Computed values

| Formula | Space group | Method | Remark | Result |
|---|---|---|---|---|
| sodium rhodium oxide NaRh2O4 | Pmmn, orthorhombic | r2SCAN | - | net magnetic moment 0.00 μB per formula unit |
| InWO4 | P-1 | r2SCAN | - | total magnetic moment 0.00 μB per formula unit |
| iron titanium silicide FeTi2Si2 | P4/mbm, tetragonal | PBEsol | other calculations of this phase find no net moment | magnetic moment 0.81 μB per formula unit |
| CuMnCl3 | C2/m | r2SCAN+U+rVV10 | - | net magnetic moment 0.00 μB per formula unit |
| titanium iron cobalt germanide TiFeCoGe | F-43m, cubic | WC | other calculations of this phase find no net moment | net moment per formula unit 1.00 μB |
| intermetallic CaIrIn5 | P4/mmm, tetragonal | PBE | - | total spin moment per formula unit 0.00 μB |
| Rb2V3O8 | P4bm | r2SCAN | - | magnetic moment per formula unit 1.00 μB |
| Ba2MnPoO6 | Fm-3m, cubic | r2SCAN+U | - | total magnetic moment 0.00 μB per formula unit |
| Fe3Sb2O7Br | R3m, rhombohedral | r2SCAN+U+rVV10 | - | magnetic moment 0.00 μB per formula unit |
| strontium gallium telluride SrGa2Te4 | Cccm, orthorhombic | r2SCAN+rVV10 | - | magnetic moment 0.00 μB/formula unit |
| intermetallic DyTl | Pm-3m, cubic | rev-vdW-DF2+U | other calculations of this phase find no net moment | total spin moment 4.84 μB/formula unit |
| monoclinic magnesium pyroborate | - | r2SCAN | - | net magnetic moment per formula unit 0.00 μB |